{"compound": "SrTeSe2", "space_group": "Pm", "method": "r2SCAN+rVV10 and r2SCAN", "Fröhlich α (electrons)": 0.829, "electron polaron binding energy [meV]": 14, "electron polaron effective mass [m_0]": 0.30, "Fröhlich coupling constant α for holes": 1.14, "E_bind of the hole polaron [meV]": 20, "polaron mass for holes [m_0]": 0.62}
{"compound": "ZnGa2TeO6", "space_group": "C2/c", "method": "r2SCAN", "Fröhlich α (electrons)": 2.48, "electron polaron binding energy [meV]": 160, "Fröhlich coupling constant α for holes": 4.83, "E_bind of the hole polaron [meV]": 323, "average longitudinal optical (LO) phonon energy [meV]": 62}
{"compound": "tetragonal AgCaFTe", "space_group": "P4/nmm", "method": "r2SCAN", "Fröhlich α (electrons)": 1.17, "electron polaron binding energy [meV]": 35, "electron polaron effective mass [m_0]": 0.33, "average longitudinal optical (LO) phonon energy [meV]": 29}
{"compound": "zinc telluride (ZnTe)", "method": "r2SCAN+rVV10 and r2SCAN", "Fröhlich α (electrons)": 0.237, "electron polaron binding energy [meV]": 6.1, "electron polaron effective mass [m_0]": 0.12, "Fröhlich coupling constant α for holes": 0.494, "E_bind of the hole polaron [meV]": 13, "polaron mass for holes [m_0]": 0.57}